Computed values

Compound  Symmetry  System  Method  Remark  Result
CuIrTa  Cmcm  -  HSEsol+SOC  -  theoretical electronic band gap 0.0 eV
Zr₂S  P6₃/mmc  -  AM05  -  density of electronic states g(E) within roughly 0.2 eV on either side of the Fermi level 0.449 states/eV per atom
NbNiSe3  P21/m  -  r²SCAN+rVV10  -  intraband plasma frequency 2.21 eV; RMS Fermi velocity 3.08 ×10⁵ m/s; λ × ρ0 31.6 ×10⁻¹⁶ Ω m²; minimum plasma frequency 1.33 eV; maximum plasma frequency 2.96 eV; product of bulk resistivity and mean free path (ρ0λ) along the optimal axis 17.9 ×10⁻¹⁶ Ω m²
half-Heusler BiCuMg  -  -  r²SCAN  -  bulk modulus B 64 GPa
Sr3Pt2O6  C2/c  -  r²SCAN  -  average Bader volume of Sr 16.3 Å3; average Bader volume of Pt 16.0 Å3; average Bader volume of O 13.0 Å3
Sc₅SbTe₄  I4/m  neutral tellurium vacancy (VTe), 30-atom cell  LDA  -  density of electronic states g(E) within roughly 0.4 eV on either side of the Fermi level 0.693 states/eV per atom
ZnCu₄Sc  F4̄3m  -  r²SCAN  -  lowest optical-branch frequency at the BZ center (negative for an imaginary mode) 99.54 cm^-1
BiLi₂RbCl₆  R3̄  -  r²SCAN shifted to the HSE06 gap+SOC  -  long-wavelength index of refraction 1.79; ion-clamped dielectric constant 3.20; index of refraction at 589 nm 1.85; birefringence Δn at long wavelengths 0.049; birefringence at a wavelength of 589 nm 0.057; Abbe's number 16
RbTl3Cu4O4  Cm  temperature: 300  Boltzmann equation in the hybrid HSE06  -  mean frequency-normalised phonon linewidth at 300 K from HSE06 Boltzmann transport 10.96 %
RbCs₃Se₂  Ibam  -  HSE06  -  theoretical electronic band gap 2.6 eV
PdNi₄  Immm  -  r²SCAN  -  real dielectric function ε1(633 nm) -16; imaginary part of the dielectric function at 633 nm 21
SnGeSi₈  Imm2  +1% uniaxial strain along [001]  GFN1-xTB (tight binding)  -  average volume per atom 23 A^3/atom
CoGaB₂O₆  R3̄  temperature: 300  Boltzmann equation in r²SCAN+U  -  mean phonon thermal conductivity κph at 300 K calculated using r2SCAN with a Hubbard U correction 29.0 W/m-K; lowest directional κL at 300 K (r2SCAN+U, phonon BTE) 26.66 W/m-K; r2SCAN+U Boltzmann-transport phonon thermal conductivity anisotropy factor (highest/lowest direction) at T = 300 K 1.13; average frequency-normalised phonon broadening at 300 K from r2SCAN+U Boltzmann transport calculations 0.82 %; relative contribution of phonon coherences to the lattice thermal conductivity at 300 K (BTE, r2SCAN+U) 0.89 %
Ruddlesden–Popper Sr3Ti2O7  I4/mmm  -  PBE  -  theoretical smallest direct gap 2.19 eV
BaAg2S2  P-3m1  -  r²SCAN  -  energy separation between the two highest valence bands 0.00 eV
magnesium orthovanadate (Mg₃V₂O₈)  Cmce  free holes  HSE06+SOC  -  300 K Seebeck coefficient when doped to 1e+18 carriers per cubic centimeter 657 μV/K; 300 K Seebeck coefficient when doped to 1e+19 carriers per cubic centimeter 459 μV/K; 300 K Seebeck coefficient when doped to 1e+20 carriers per cubic centimeter 265 μV/K; 300 K Seebeck coefficient when doped to 1e+21 carriers per cubic centimeter 96 μV/K
Sc3MgZn4  I4/mmm  -  r²SCAN  -  interband contribution to ε2 at 0.5 eV 107; interband contribution to ε2 at 0.75 eV 41; interband contribution to ε2 at 1 eV 29; interband contribution to ε2 at 1.25 eV 18; interband contribution to ε2 at 1.5 eV 14; interband contribution to ε2 at 2 eV 15
a-Al₀.₆Si₀.₄O₁.₇/Si insulator-semiconductor interface  -  -  dielectric-dependent PBE0  a learned potential made the glass; this method failed its lab check  theoretical gate dielectric bandgap 8.142 eV
Ga₃InRh₄Ca₂  P4̄m2  -  r²SCAN  -  main component Vzz of the EFG tensor at Ca 0.31 ×10²¹ V/m²; EFG asymmetry parameter η at the Ca site 0.13; modulus of the calcium nuclear quadrupole coupling e²Qq/h 0.309 MHz; frequency of the uppermost Ca NQR line 0.066 MHz; main component Vzz of the EFG tensor at In -2.85 ×10²¹ V/m²; EFG asymmetry parameter η at the In site 0.00
Cu₂SrO₃  Cmmm  at 600 K  r²SCAN  -  phonon frequency at 50% of cumulative κ_lat (grain size 100 nm) 97 cm^-1; phonon frequency at 90% of cumulative κ_lat (grain size 100 nm) 278 cm^-1
Tb₂CoS₂O₁₄Te₂  P1̄  -  r²SCAN+U  -  bulk-to-shear modulus ratio 1.67; longitudinal sound velocity vL 4.12 km/s; transverse elastic wave velocity vt 2.37 km/s; Debye sound velocity vD 2.64 km/s; characteristic Debye temperature Θ 328 K; minimum lattice thermal conductivity κ_min 0.86 W/m-K
La6MnSn2S14  P3  at 300 K  r²SCAN  -  κL ∥ a (within one 100 nm grain) 0.90 W/m-K; κL ∥ b (within one 100 nm grain) 0.90 W/m-K; κL along c in a single 100 nm grain 1.1 W/m-K
MoCaBa₂O₆  Fm3̄m  neutral barium vacancy (VBa), Ba-rich  r²SCAN  -  total magnetic moment change ΔM 0.0 μ_B
Zn₂Mg₂BeTe₅  R3m  -  r²SCAN  -  ΔHf -0.7 eV atom⁻¹
meisserite (Na₅UO₂(HSO₄)(SO₄)₃·H₂O)  -  -  r²SCAN  -  ΔE_hull 0.0 meV atom⁻¹; cohesive energy 4.53 eV atom⁻¹; crystal density 3.31 g/cc; formation enthalpy with spin-orbit coupling -1.919 eV atom⁻¹
USrBa₂O₆  P2₁/c  -  r²SCAN  -  energy separation between the two highest valence bands 0.00 eV
Pb3SeTe2  P-3m1  -  r²SCAN  -  theoretical smallest direct gap 0.957 eV
stannite-type HgCu₂SiTe₄  -  copper vacancy (VCu)  r²SCAN+rVV10 with HSE06 band edges  -  (−1/0) acceptor level above the valence band 0.02 eV; (−1/0) acceptor level below the conduction band 0.82 eV
ScNi₂GeO₆  P1  -  r²SCAN+U  -  11 component of the elastic stiffness tensor in Voigt notation 335 GPa; 12 component of the elastic stiffness tensor in Voigt notation 159 GPa; 13 component of the elastic stiffness tensor in Voigt notation 136 GPa; 22 component of the elastic stiffness tensor in Voigt notation 334 GPa; 23 component of the elastic stiffness tensor in Voigt notation 135 GPa; 33 component of the elastic stiffness tensor in Voigt notation 319 GPa
(ClO2)SbF6  P2/c  -  r²SCAN+rVV10  -  shear elastic modulus 11.5 GPa; Young's modulus E 29.1 GPa; Poisson's coefficient ν 0.26; crystal density 3.62 g/cc; hydrostatic bulk modulus 18.5 GPa; universal anisotropy 1.0
Zr₅Si₂C₃  R3̄m  -  PET-MAD-S 1.6 (machine-learned potential)  -  average volume per atom 16 A^3/atom
Rh₃Y₂Ca₂  R3̄m  -  r²SCAN  -  interband contribution to ε2 at 3 eV 7.6; interband contribution to ε2 at 5 eV 7.7